[r2SCAN] Ba3In2Sn7 (space group R-3m): electronic density of states at the Fermi level N(EF) = 0.41 per eV per atom
[r2SCAN] hexagonal AlGaMo4C2 (space group P-6m2): Drude plasma energy ħΩ_p = 4.91 eV, Fermi velocity vF (rms) = 4.74 ×10⁵ m/s, ρ0 × λ = 10.3 ×10⁻¹⁶ Ω m², minimum plasma frequency = 2.53 eV, highest plasma frequency ωp in any direction = 5.75 eV, ρλ along the most favorable axis = 7.75 ×10⁻¹⁶ Ω m²
[r²SCAN+rVV10 with HSE06 band edges] orthorhombic AgC6F5 (space group Cmcm), substitutional S impurity at the F site (SF), Wyckoff site 8g, x = 0.24, y = 0.4, z = 0.25: (+/0) level's depth below the conduction band minimum = 3.91 eV, (0/-) level relative to the valence band maximum = 1.74 eV, (0/-) level's depth below the conduction band minimum = 2.26 eV
[PET-OMAD-S (machine-learned potential)] orthorhombic CuIrHf (space group Cmcm): cell volume per atom = 15.8 Å^3/atom